Formula	Symmetry	Theory	Result
TmFe₂B₂	I4/mmm, No. 139	r2SCAN	average QTAIM atomic volume of Tm 12.6 Å^3; average QTAIM atomic volume of Fe 11.0 Å^3; average QTAIM atomic volume of B 10.7 Å^3
SrSiO3	Pm-3m	r2SCAN	modulus of rigidity 163 GPa; E-modulus 395 GPa